DFT results

compound; symmetry; method; volume [Å³/atom]
H2Cl2O5; P1, No. 1; r²SCAN+D4; 14